First-principles data

At the PBEsol level, CoNi5 (P4/mmm, no. 123) (-1.6% axial strain in the [110] direction) shows a magnetic moment per atom of 0.79 μB/atom.

According to HSE06, Cr2O(PO4) (C2/c, no. 15) has a magnetic moment per atom of 0.00 μB/atom.

According to r2SCAN, Ti4Mn2Ge5 (Ibam) has a magnetic moment per atom of 0.00 μB/atom.

According to HSEsol, BaAuP (P63/mmc) has a magnetic moment per atom of 0.00 μB/atom.

At the r²SCAN+U level, Tl2CeInCl6 (P2_1/c, no. 14) shows a magnetic moment per atom of 0.10 μB/atom.

According to r²SCAN+D3(BJ), Hf2VS2Se4 (P3m1, no. 156) has a magnetic moment per atom of 0.12 μB/atom.

At the r2SCAN level, Mg2Mn2Ta2O9 (P-3c1, no. 165) shows a magnetic moment per atom of 0.00 μB/atom.

According to r2SCAN, YSc3 (Pmmn, no. 59) has a magnetic moment per atom of 0.69 μB/atom.